DFT results

Formula	Space group	Method	Imaginary part of the interband dielectric function at 3 eV	Imaginary part of the interband dielectric function at 5 eV
YPdCuGe2	I-4m2	r2SCAN meta-GGA	11	8.6